First-principles data

1. rhombohedral Cu3 S1 Ta1 Te3 (R3m): r²SCAN, on the structure from HSEsol, of the electrons alone, at long wavelengths n (r²SCAN) 2.809, Δn (r2SCAN) 0.115